{"formula": "K₃Mg₂F₇", "sg": "I4/mmm", "xc": "GGA-PBEsol", "lowest optical phonon at the zone centre (negative if imaginary) [cm⁻¹]": 78.30, "mean electronic relative permittivity": 2.075, "long-wavelength refractive index (mean over directions)": 1.441, "birefringence (extraordinary less ordinary index)": -0.002}
{"formula": "WIn₂BiO₈", "sg": "Cmmm", "xc": "GGA-PBEsol", "lowest optical phonon at the zone centre (negative if imaginary) [cm⁻¹]": 42.07}